Ba3In5Pd6 (space group #59) was studied in DFT-r2SCAN, where its total magnetic moment equals 0.00 μB per formula unit.
CsO12P3U2 (space group #14) was studied in r2SCAN+U, where its total spin moment equals 4.00 μB per formula unit.
KMgP7 (space group #19) was studied in DFT-r2SCAN, where its total magnetic moment equals 0.00 μB per formula unit.
Within DFT-PBEsol, Cu2AgNi3O6 (space group C2/m) (remark: another spin order may be lower) is found to have a net moment per formula unit of 2.72 μB.
FeSnSi (space group I4/mmm) was studied in DFT-HSE06 (remark: another spin order may be lower), where its total magnetic moment equals 2.17 μB per formula unit.
Within DFT-PBE, B2Ce3N4 (space group #71) is found to have a magnetic moment of 0.00 μB/formula unit.
Fe6Ge6Nb (space group #71) was studied in DFT-r2SCAN, where its total spin moment per formula unit equals 0.00 μB.
Within DFT-r2SCAN, Hg5In2S8 (space group I-4m2) is found to have a net magnetic moment of 0.00 μB/formula unit.
CaBi (space group P63/mmc) was studied in DFT-r2SCAN, where its magnetic moment equals 0.00 μB/formula unit.
F6NiRu (space group #148) was studied in DFT-PBE, where its total spin moment per formula unit equals 0.00 μB.
Within DFT-r2SCAN, BaRhAs (space group P213) is found to have a total magnetic moment per formula unit of 0.00 Bohr magnetons.
Within vdW-DF3-opt2, ScGeTe3 (space group R-3) is found to have a total spin moment per formula unit of 0.00 μB.
F6LiMnRh (space group #102) was studied in PBE+U (remark: another spin order may be lower), where its magnetic moment per formula unit equals 5.00 μB.
Hg3Th (space group #194) was studied in DFT-r2SCAN, where its net moment equals 0.00 μB/formula unit.
Within r2SCAN+U, CoF6Tl3 (space group #12) is found to have a total magnetic moment per formula unit of 0.00 μB.
Within DFT-PBEsol, LiPt2Tb (space group #225) (remark: 4f moments left out) is found to have a net moment per formula unit of 0.00 μB.
SmCu4Al8 (space group I4/mmm) was studied in BEEF-vdW (remark: 4f moments left out), where its total spin moment equals 0.00 μB per formula unit.
CuIr (space group #187) was studied in DFT-r2SCAN, where its net moment equals 0.53 μB/formula unit.
Within DFT-r2SCAN, N3Pb2S2Sc6 (space group #166) is found to have a magnetic moment of 0.00 μB/formula unit.
Hf2Ru3Sb2 (space group R3m) was studied in r2SCAN+rVV10, where its total spin moment equals 0.00 μB per formula unit.
Cs2NiSe2 (space group P-1) was studied in r2SCAN+rVV10, where its net moment per formula unit equals 0.00 μB.
Ca2F12Ni3 (space group #149) was studied in r2SCAN+U (remark: the magnetic order is undecided), where its net moment per formula unit equals 4.00 μB.
Within DFT-PBE, FeNiSn2 (space group #191) (remark: another spin order may be lower) is found to have a net moment of 2.08 μB/formula unit.
Within r2SCAN+rVV10, CsScSe4Sn (space group #51) is found to have a net moment of 0.00 μB/formula unit.